We ran r2SCAN+rVV10 on Rb2NaDyCl6 (space group Fm-3m) and found that its volume of the unit cell (Z = 4) is 1168 Å³.

When V₂Os₃Si (space group P3̄m1) is calculated with r2SCAN, the volume of the unit cell is 79.26 Å³ and the number of formula units Z is 1.

We ran r2SCAN on ZrTiFeAl₃ (space group R3m) (remark: doubtful) and found that its volume of the unit cell (hexagonal axes) is 289.3 Å³, its number of atoms in the cell is 18 and its volume per atom is 16.07 Å³.

We ran HSE06+D3 on zinc blende MgSe and found that its unit-cell volume is 201.8 Å³ and its number of formula units Z is 4.

We ran r2SCAN+rVV10 on Ir₂OS₃ (space group Pnma) and found that its conventional cell volume (24 atoms) is 361.9 Å³.

We ran r2SCAN on Au₅Ag₆Sn (space group Immm) and found that its unit cell volume (24 atoms) is 427.9 Å³.

We ran r2SCAN on Ba3SrCa (space group Cmcm) and found that its cell volume V (20 atoms) is 1175 Å³.

We ran LDA on MgSnPbBr₆ (space group P312) and found that its unit cell volume is 272.7 Å³ and its number of formula units Z is 1.

When Li₆SbN (space group Cmme) is calculated with r2SCAN+rVV10, the unit cell volume is 457.3 Å³, the number of formula units Z is 4 and the volume per atom is 14.29 Å³.

When Cs₄Te₃O₉ (space group C2) is calculated with HSE06, the unit-cell volume is 899.2 Å³, the number of atoms in the cell is 32 and the volume per atom is 28.10 Å³.

We ran PET-MAD-S 1.6 (machine-learned potential) on Nb2VSn (space group Ama2) and found that its unit-cell volume (Z = 4) is 280.0 Å³ and its volume per atom is 17.50 Å³.

We ran HISS on TaOsFeZn (space group Imm2) (remark: doubtful) and found that its volume of the conventional unit cell is 117.8 Å³ and its number of formula units Z is 2.